Compound  Space group  Functional  Remark  Result
BaSr₂SiO₅  I4/mcm, No. 140  DFT-r2SCAN  -  magnetic moment 0.00 μB per formula unit
intermetallic Ca₂Ir₃Al₉  Cmcm, No. 63  DFT-r2SCAN  -  total magnetic moment 0.00 μB per formula unit
MnCu4ZnAl2  P4/mmm  vdW-DF-cx  another spin order may be lower  net magnetic moment 3.11 μB/formula unit
SiSeS  P2₁/c, No. 14  DFT-r2SCAN  -  magnetic moment 0.00 μB per formula unit
WGe2  Pnma  DFT-r2SCAN  -  total spin moment per formula unit 0.00 μB
HoFe2B2  I4/mmm  DFT-r2SCAN  4f moments left out  total spin moment 3.12 μB per formula unit
Cu₃(NH₃)₄Br₄  I4/m, No. 87  DFT-HSE06  -  net magnetic moment 0.00 μB per formula unit
intermetallic BaAgInSn₂  I4mm, No. 107  r2SCAN+rVV10  -  magnetic moment 0.00 μB per formula unit